Simulation summary

Pb4SSeTe2 (Pmm2) was studied in GFN1-xTB (tight binding), where its unit cell volume equals 218.3 Å³, its number of formula units Z equals 1 and its volume per atom equals 27.29 Å³. Within r2SCAN+rVV10, C<sub>4</sub>H<sub>2</sub>CsN<sub>3</sub>O<sub>4</sub> (P2<sub>1</sub>/c, monoclinic) is found to have a unit cell volume (56 atoms) of 677.6 Å³. Al<sub>3</sub>YN<sub>4</sub> (Pmmm, orthorhombic) was studied in DFT-LDA, where its volume of the conventional unit cell (Z = 1) equals 78.65 Å³. AuPbSb (F-43m) was studied in optB88-vdW, where its cell volume (Z = 4) equals 345.7 Å³. NiAs-type SnPt (P6<sub>3</sub>/mmc, hexagonal) was studied in DFT (PBEsol), where its cell volume (Z = 2) equals 80.08 Å³ and its volume per atom equals 20.02 Å³. CaNbO2N (Pmc21) was studied in DFT (r2SCAN), where its volume of the conventional unit cell (20 atoms) equals 247.6 Å³ and its volume per atom equals 12.38 Å³. Cd4HgSe5 (I-4) was studied in Stillinger-Weber (force field), where its cell volume V equals 555.5 Å³ and its number of atoms in the cell equals 20. Within hybrid DFT (HSE06), stannite-type HgCu<sub>2</sub>GeTe<sub>4</sub> is found to have a volume of the unit cell (Z = 2) of 461.1 Å³. PbRuK<sub>2</sub>H<sub>6</sub> (Fm-3m, cubic) was studied in r2SCAN+rVV10, where its cell volume V equals 518.8 Å³ and its number of formula units Z equals 4. Al<sub>2</sub>PSb (R3m, rhombohedral) was studied in DFT (r2SCAN), where its volume of the unit cell (hexagonal axes) equals 297.0 Å³, its number of formula units Z equals 3 and its volume per atom equals 24.75 Å³. Au<sub>6</sub>Ti<sub>4</sub>N<sub>3</sub> (R-3m, rhombohedral) was studied in DFT (r2SCAN), where its unit cell volume (hexagonal axes) equals 1078 Å³ and its number of formula units Z equals 6. Within PET-OMAD-S (machine-learned potential), HgCu<sub>2</sub>GeTeSSe<sub>2</sub> (P1, triclinic) is found to have a unit cell volume of 184.7 Å³ and a number of formula units Z of 1.